Computed values

CdS0.75Te0.25/MgSe0.875Te0.125 on GaSb(001); HSE06 + SOC; conduction band offset Ec(MgSe0.875Te0.125) − Ec(CdS0.75Te0.25) 1.107 eV; valence band offset Ev(CdS0.75Te0.25) − Ev(MgSe0.875Te0.125) 0.492 eV; calculated energy gap of CdS0.75Te0.25 1.404 eV; calculated energy gap of MgSe0.875Te0.125 3.004 eV
ZnHgTe2 (Pmc2_1); r2SCAN+rVV10; 5d-projected electron count per Hg site in the occupied bands 10; occupied Hg 5d band centre relative to the VBM -7.05 eV; 3d-projected electron count per Zn site in the occupied bands 10; occupied Zn 3d band centre relative to the VBM -7.16 eV; 5s-projected electron count per Te site in the occupied bands 1.9; occupied Te 5s band centre relative to the VBM -11.36 eV
Sn2PtPdSr (I-4m2); DFT-r2SCAN; reflectance at a wavelength of 450 nm 34 %; reflectance at a wavelength of 550 nm 49 %; reflectance at a wavelength of 633 nm 56 %; reflectance at a wavelength of 650 nm 58 %
IrLiK3O4 (C2/c); DFT-r2SCAN; Néel temperature TN 14 K; TMF 22 K; Curie-Weiss temperature θCW -15 K; total magnon bandwidth W_mag 4.0 meV; speed of the fastest magnons 2.5 km s⁻¹; smallest spin wave velocity 0.96 km s⁻¹
Sc6PN2S3 (C2/m); DFT-r2SCAN; colour parameter L* 53; CIELAB a* 2; CIE b* -4; CIELAB chroma 5
Al3ThC3 (P6_3/mmc); DFT-r2SCAN; ratio of the second-largest to the largest principal plasma energy 1; flat-surface absorptance averaged over the solar spectrum 63 %; luminous transmittance in daylight (200 nm film) 0.00 %; localized surface plasmon resonance quality factor −ε1/ε2 at 555 nm 0.00; reflectivity at 555 nm 36 %; difference in %R between polarizations (λ = 555 nm) 18 points
MgZrCu (I4mm); DFT-r2SCAN; shortest Mg–Cu bond length 2.74 Å; shortest Zr–Cu bond length 2.79 Å
Am2CrGa6 (Fm-3m); DFT-r2SCAN; net magnetic moment μ 1.1 μB per atom
IrRh2Ta3 (P4/mmm); DFT-r2SCAN; ⟨q_Bader⟩(Ta) 1.15 e; ⟨q_Bader⟩(Rh) -1.08 e; ⟨q_Bader⟩(Ir) -1.30 e
Mg3Te2Se (Cc); r2SCAN+rVV10; net magnetic moment μ 0.0 μB per atom
Ga3TiSi2 (Pmm2); DFT-r2SCAN; net magnetic moment μ 0.0 μB per atom
Ni3Th7 (P6_3mc); DFT-r2SCAN; colour parameter L* 88; CIELAB a* 0.00; CIE b* 4; CIELAB chroma 4
Sn6TeSe2S3 (C2/m); r2SCAN+rVV10; volume 27 Å³ per atom
2H-AlAuO2 (P6_3/mmc), at 600 K; DFT-r2SCAN; a-axis κph within one 100 nm crystallite 14 W m⁻¹ K⁻¹; intragranular κ_lat along the b axis (grain size 100 nm) 14 W m⁻¹ K⁻¹; κL ∥ c (within one 100 nm grain) 7.9 W m⁻¹ K⁻¹
PdHgKCl6 (C2); DFT-HSE06; largest unsigned sphere-projected magnetic moment among palladium sites 0.56 μ_B; largest unsigned sphere-projected magnetic moment among chlorine sites 0.14 μ_B
PdSr2Ge (Amm2); DFT-r2SCAN; Vzz(Pd) -15.3 ×10²¹ V/m²; EFG asymmetry parameter η at the Pd site 0.04; Pd quadrupolar coupling constant CQ (absolute value) 245 MHz; highest pure quadrupole resonance frequency of palladium 73.4 MHz; Vzz(Ge) 3.74 ×10²¹ V/m²; EFG asymmetry parameter η at the Ge site 0.40